Simulation summary

compound & symmetry & functional & remark & result \\
\hline
VMgSrF₆ & Cccm & r2SCAN+U & - & maximum local moment m_max 2.22 μ_B; magnetisation μ_0M 0.00 T; energy of the lowest non-ferromagnetic order relative to the ferromagnetic state -52.5 meV per magnetic atom \\
BaSrRe2O6 & Fm-3m & HSE & - & maximum local moment m_max 1.30 μ_B; magnetisation μ_0M 0.00 T \\
Au₂CuO₄ & I4₁/a & HSE & - & maximum local moment m_max 0.71 μ_B; magnetisation μ_0M 0.11 T; energy of the lowest non-ferromagnetic order relative to the ferromagnetic state 1 meV per magnetic atom \\
Pd₂Ni₅ & Ibam & r²SCAN & - & maximum local moment m_max 0.90 μ_B; magnetisation μ_0M 0.62 T; absolute value of the spin polarization at E_F 75 %; energy of the lowest non-ferromagnetic order relative to the ferromagnetic state 51 meV per magnetic atom \\
CuAuCrO5 & C2/m & r2SCAN+U & - & maximum local moment m_max 0.63 μ_B; magnetisation μ_0M 0.00 T; energy of the lowest non-ferromagnetic order relative to the ferromagnetic state -52 meV per magnetic atom \\
Ag16FeAl7B8O32 & I-4 & r²SCAN & the magnetic order is undecided & maximum local moment m_max 3.64 μ_B; magnetisation μ_0M 0.08 T; energy of the lowest non-ferromagnetic order relative to the ferromagnetic state 0.0 meV per magnetic atom \\
VCrRbO₃F₃ & P2₁/m & r2SCAN+U & the magnetic order is undecided & maximum local moment m_max 2.37 μ_B; magnetisation μ_0M 0.28 T; energy of the lowest non-ferromagnetic order relative to the ferromagnetic state 0.0 meV per magnetic atom \\
Mg₄La₃Si₄ & Immm & r²SCAN & the magnetic order is undecided & maximum local moment m_max 0.05 μ_B; magnetisation μ_0M 0.02 T; absolute value of the spin polarization at E_F 21 % \\